Simulation summary

Calculations on Mg2ZnS3 (space group Cc) with DFT (r2SCAN) (remark: signs depend on the cell's orientation) yield a piezoelectric strain coefficient (d31) of 2.1 pC/N, a piezoelectric strain coefficient (d32) of 2.2 pC/N, a piezoelectric strain coefficient (d33) of -4.2 pC/N and a piezoelectric strain coefficient (d35) of -0.4 pC/N.

With r2SCAN+U and HSE06, we obtain for epsilon-Fe$_{2}$O$_{3}$ (remark: signs depend on the cell's orientation) a piezoelectric strain coefficient (d15) of -9.3 pC/N, a piezoelectric strain coefficient (d24) of -3.3 pC/N, a piezoelectric strain coefficient (d31) of 0.1 pC/N, a piezoelectric strain coefficient (d32) of 3.6 pC/N and a piezoelectric strain coefficient (d33) of -4.6 pC/N.

Calculations on ZrTiMoO6 (space group Pc) with r2SCAN+U and HSE06 (remark: signs depend on the cell's orientation) yield a piezoelectric strain coefficient (d11) of -1.0 pC/N, a piezoelectric strain coefficient (d12) of -1.4 pC/N, a piezoelectric strain coefficient (d13) of -0.5 pC/N, a piezoelectric strain coefficient (d15) of -0.3 pC/N, a piezoelectric strain coefficient (d24) of 0.2 pC/N and a piezoelectric strain coefficient (d26) of -5.0 pC/N.

With DFT (r2SCAN), we obtain for tetragonal AgCuCdSiSe$_{4}$ (space group I-4, #82) (remark: signs depend on the cell's orientation) a piezoelectric strain coefficient (d14) of 8.0 pC/N, a piezoelectric strain coefficient (d15) of -1.3 pC/N, a piezoelectric strain coefficient (d31) of -0.5 pC/N and a piezoelectric strain coefficient (d36) of 4.8 pC/N.

Calculations on tetragonal ordered BeTe$_{0.5}$Se$_{0.5}$ (space group I-42d, #122) with DFT (r2SCAN) (remark: signs depend on the cell's orientation) yield a piezoelectric strain coefficient (d14) of 4.4 pC/N and a piezoelectric strain coefficient (d36) of 4.3 pC/N.

Calculations on half-Heusler TiCoAs with DFT (r2SCAN) (remark: signs depend on the cell's orientation) yield a piezoelectric strain coefficient (d14) of -6.5 pC/N.

Calculations on Ba3Si6O9N4 (space group P3) with DFT (r2SCAN) (remark: signs depend on the cell's orientation) yield a piezoelectric strain coefficient (d11) of 0.3 pC/N, a piezoelectric strain coefficient (d14) of 0.2 pC/N, a piezoelectric strain coefficient (d15) of 4.2 pC/N, a piezoelectric strain coefficient (d22) of -0.1 pC/N, a piezoelectric strain coefficient (d31) of 0.4 pC/N and a piezoelectric strain coefficient (d33) of -2.2 pC/N.

Calculations on orthorhombic Dy$_{3}$TaO$_{7}$ (space group C222$_{1}$, #20) with DFT (r2SCAN) (remark: signs depend on the cell's orientation) yield a piezoelectric strain coefficient (d14) of -1.3 pC/N, a piezoelectric strain coefficient (d25) of 0.4 pC/N and a piezoelectric strain coefficient (d36) of -3.4 pC/N.